1. La2MgZn4Si3 in P-4m2: r2SCAN meta-GGA unscreened Drude plasma energy 2.66 eV, minimum Drude plasma frequency over polarization directions 2.28 eV, energy of the lowest plasmon mode 14.00 eV, solar absorptance at zero transmittance 44 %, fraction of daylight transmitted by a 10-nm-thick film 20 %, width of the hyperbolic region 0.00 eV
2. Sr2Pt3LiAs4 in P-4m2: HSE06 hybrid DFT (remark: without LO-TO splitting) highest optical phonon frequency at Γ 383 cm-1